First-principles data

## PrCoGa2 [Cmmm]
r2SCAN results
unit cell volume (Z = 4): 310.1 Å³

## SnCuTl₂Br₅ [Cmc2₁]
r²SCAN+rVV10 results
unit cell volume (Z = 4): 1082 Å³

## PtTiSi [P6₃mc]
rev-vdW-DF2 results
unit cell volume: 92.45 Å³
number of atoms in the cell: 6

## Ga₂CuMg₆ [P6̄2m]
MS-B86bl results
unit cell volume: 175.4 Å³
number of atoms in the cell: 9

## MoTa₄Te₁₀ [R3m]
rVV10 results
unit cell volume (hexagonal axes): 1249 Å³
number of atoms in the cell: 45

## Pb₂BeSSe₂ [P3̄m1]
PET-OMAD-S (machine-learned potential) results
unit cell volume (6 atoms): 133.9 Å³

## GaPt₅Si [P4/mmm]
r2SCAN results
unit cell volume (7 atoms): 106.3 Å³
volume per atom: 15.19 Å³

## aluminum arsenate [Cmcm]
r²SCAN+D4 results
unit cell volume: 248.3 Å³
number of atoms in the cell: 24